| Compound | Space group | Functional | Remark | Result |
|---|---|---|---|---|
| PrCu₂Sn₂ | No. 129 | DFT-r2SCAN | - | intermediate-to-maximum principal plasma frequency ratio 1; solar absorptivity of a planar surface 41 %; daylight transmittance at a film thickness of 10 nm 21 %; −Re(ε)/Im(ε) at a wavelength of 633 nm 0.00; R(633 nm) 54 %; polarised reflectance contrast ΔR at 633 nm 3 points |
| Bi₂Se | No. 164 | r2SCAN+D4 | only rough, in a semimetal | intermediate-to-maximum principal plasma frequency ratio 1 |